Q: What does LDA+U give for GdNbO4 (#15)?
A: The largest local magnetic moment (spin contribution) is 6.859 μ_B.

Q: What does DFT-r2SCAN give for Zr2PtAl3 (#166)?
A: The worst-axis ρ0λ is 55.3 ×10⁻¹⁶ Ω m².